First-principles data

compound & symmetry & method & result \\
\hline
CaPbTe2 & P4/mmm & r2SCAN & volume of the unit cell (Z = 1) 135.7 Å³; volume per atom 33.93 Å³ \\
Ag2 Ge1 S3 & Cmc2_1, #36 & PBE+D3 & cell volume 526.3 Å³; number of atoms in the cell 24; volume per atom 21.93 Å³ \\
Ag3 As2 Rb3 & R-3m, #166 & r2SCAN+rVV10 & unit cell volume (hexagonal axes, 24 atoms) 699.4 Å³ \\
Ga1 Mg1 Zn1 & Pnma, #62 & r2SCAN & unit cell volume 209.2 Å³; number of atoms in the cell 12 \\
Cu7 Fe1 O48 Y24 & P-1, #2 & r2SCAN+U & cell volume V 1031 Å³; number of atoms in the cell 80 \\
ceria (ceric oxide) & Fm-3m, #225 & r2SCAN & conventional cell volume 160.8 Å³; number of atoms in the cell 12; volume per atom 13.40 Å³ \\
PrB4 (praseodymium tetraboride) & P4/mbm, #127 & r2SCAN & conventional cell volume (20 atoms) 219.6 Å³ \\
Mo1 Nb1 & Pm-3m, #221 & PBEsol & cell volume V 32.58 Å³; number of atoms in the cell 2; volume per atom 16.29 Å³ \\
Cu1 Mn1 Sb1 & I-4m2, #119 & PBE & unit cell volume 113.1 Å³; number of atoms in the cell 6 \\
Cu1 Mg6 Rh2 & P-3m1, #164 & r2SCAN & unit cell volume 149.7 Å³; number of atoms in the cell 9; volume per atom 16.63 Å³ \\
Ga1 S3 Sb1 & Pnma, #62 & optB86b-vdW & conventional cell volume 451.6 Å³; number of formula units Z 4; volume per atom 22.58 Å³ \\
MnFe6Ge & Fm-3m & r2SCAN & unit cell volume 385.0 Å³; number of formula units Z 4; volume per atom 12.03 Å³ \\
H4 Mg4 P3 Ra4 Sb1 & P3m1, #156 & PET-MAD-S 1.6 (machine-learned potential) & unit cell volume (Z = 1) 394.2 Å³ \\
Al1 Te2 Tl1 & P2_1/c, #14 & r2SCAN+rVV10 & unit cell volume 518.2 Å³; number of formula units Z 4 \\
Br1 F1 Sn1 & Pnma, #62 & r2SCAN+rVV10 & volume of the unit cell 276.4 Å³; number of atoms in the cell 12 \\
NaH & Fm-3m & PBE & unit cell volume (8 atoms) 113.2 Å³; volume per atom 14.15 Å³ \\